DFT results

Compound	Symmetry	Theory	Electronic specific heat coefficient [mJ/(mol K²)]
CuAl2-type Ta2Ni	I4/mcm	PBEsol+DMFT	7.959